DFT results

[DFT (r2SCAN)] IrMgY₂O₆ (No. 14): energy above hull = 31 meV/atom, cohesive energy = 6.21 eV/atom, density = 7.12 g/cm³, formation energy with spin-orbit coupling = -2.812 eV/atom, cohesive energy with spin-orbit coupling = 6.14 eV/atom
[hybrid DFT (HSE06)] a-O₆₆.₆₇Ti₃₃.₃₃, Sb incorporated on the Ti site, site average (remark: this method failed its lab check; a learned potential made the glass): transition level above valence band (+1/0) = 3.58 eV, transition level below conduction band (+1/0) = 0.66 eV, transition level above valence band (0/-1) = 2.56 eV, transition level below conduction band (0/-1) = 1.68 eV, transition level above valence band (+1/-1) = 3.07 eV, transition level below conduction band (+1/-1) = 1.17 eV
[r2SCAN and HSE06] ZnRuSbO6 (P42nm): elastic constant (C11) = 234 GPa, elastic constant (C12) = 182 GPa, elastic constant (C13) = 147 GPa, elastic constant (C33) = 413 GPa, elastic constant (C44) = 89.7 GPa, elastic constant (C66) = 177 GPa
[r2SCAN shifted to the HSE06 gap] LiMnHfS4 (Imma): refractive index at long wavelengths = 2.99, electronic permittivity = 8.97, refractive index at 589 nm = 2.38, birefringence at long wavelengths = 0.173, birefringence at 589 nm = 0.585, onset of direct absorption at 1 per μm = 1.24 eV